Computed values

compound & space group & functional & remark & result \\
\hline
InSn & #194 & DFT-PBEsol & - & volume of the unit cell (Z = 2) 111.9 Å³; volume per atom 27.97 Å³ \\
NiCuAg3 & Cm & MACE-MPA-0 (machine-learned potential) & - & conventional cell volume (Z = 2) 154.1 Å³; volume per atom 15.41 Å³ \\
Cd2Al2Se3Te2 & P-3m1 & rev-vdW-DF2 & - & unit cell volume 247.8 Å³; number of atoms in the cell 9; volume per atom 27.54 Å³ \\
Hg₇SSe₆ & #44 & MACE-MPA-0 (machine-learned potential) & - & unit cell volume 853.9 Å³; number of formula units Z 2 \\
LiGaSSe & #156 & PBE+D3(BJ) & - & unit cell volume 167.2 Å³; number of formula units Z 2 \\
TiWP₂ & #164 & DFT-r2SCAN & - & volume of the unit cell (4 atoms) 58.90 Å³ \\
tricalcium dibismuthide (Ca₃Bi₂) & #164 & DFT-PBEsol & - & unit cell volume (Z = 1) 168.9 Å³ \\
Ni₂AgSn₄ & #166 & PET-OMat-S (machine-learned potential) & - & unit cell volume (hexagonal axes) 430.8 Å³; number of formula units Z 3; volume per atom 20.51 Å³ \\
CuIn3 & I4/mmm & optB88-vdW & - & volume of the unit cell (Z = 2) 183.2 Å³; volume per atom 22.90 Å³ \\
CdZnS2 & R3m & PET-OMat-S (machine-learned potential) & - & cell volume V (hexagonal axes) 554.1 Å³; number of formula units Z 6 \\
TiRuRhAl & #44 & DFT-PBEsol & - & volume of the unit cell (8 atoms) 109.2 Å³ \\
Fe₃Pd₃Mn₂ & #47 & DFT-PBEsol & not the ground state & cell volume (Z = 1) 106.1 Å³ \\
Pb3CdSe4 & Amm2 & r2SCAN+rVV10 & - & volume of the conventional unit cell 439.7 Å³; number of atoms in the cell 16 \\
L-Mg₂NF & - & WC & - & cell volume V 178.8 Å³; number of formula units Z 4 \\
Y₂GaAlN₄ & #82 & AM05 & - & unit cell volume 205.8 Å³; number of formula units Z 2 \\
DyCuAl3 & I4mm & DFT-PBEsol & - & unit-cell volume 177.2 Å³; number of atoms in the cell 10 \\
Pd₃Pt₅Ag & #44 & SevenNet-l3i5 (machine-learned potential) & - & unit cell volume (Z = 2) 285.0 Å³ \\
Fe-1212 (Sr₂YCu₂FeO₇) & #46 & r2SCAN+U & - & volume of the unit cell 673.9 Å³; number of atoms in the cell 52 \\
ScSi2NbO8 & I-4m2 & PET-OMat-S (machine-learned potential) & - & unit cell volume 257.7 Å³; number of atoms in the cell 24 \\
Zr₂Ru₃Sb₂ & #160 & DFT-r2SCAN & - & unit-cell volume (hexagonal axes, Z = 3) 385.8 Å³ \\
Ti₂ZrMoTe₈ & #10 & rVV10 & - & unit-cell volume (Z = 1) 340.5 Å³ \\
NaAgO2 & C2/m & DFT-r2SCAN & - & unit-cell volume (8 atoms) 103.3 Å³ \\
LiInSnSe₄ & #24 & HSEsol & - & volume of the conventional unit cell (Z = 4) 719.3 Å³ \\
MgHgZn₂Te₄ & #8 & AM05 & - & unit cell volume (16 atoms) 499.6 Å³ \\
hexagonal iron monogermanide & - & revPBE+D3 & - & cell volume (6 atoms) 83.10 Å³ \\
SrSnN2 & I-42d & DFT-r2SCAN & - & cell volume V (16 atoms) 271.8 Å³ \\
HgSnSe₂ & #156 & r2SCAN+rVV10 & - & volume of the unit cell (4 atoms) 113.3 Å³ \\
HfTiZr₂O₈ & #21 & SevenNet-0 (machine-learned potential) & - & cell volume V 335.1 Å³; number of atoms in the cell 24 \\
Ga2AlSbAs2 & P3m1 & DFT-PBEsol & - & cell volume V 149.2 Å³; number of formula units Z 1 \\
MoRh6Zn5 & Cmmm & DFT-r2SCAN & - & cell volume (24 atoms) 325.7 Å³ \\
rock-salt CaTe & Fm-3m & DFT-PBEsol & - & volume of the conventional unit cell 249.5 Å³; number of formula units Z 4; volume per atom 31.19 Å³ \\
CdSnCuO₃ & #25 & DFT-r2SCAN & - & unit cell volume (12 atoms) 212.3 Å³; volume per atom 17.70 Å³ \\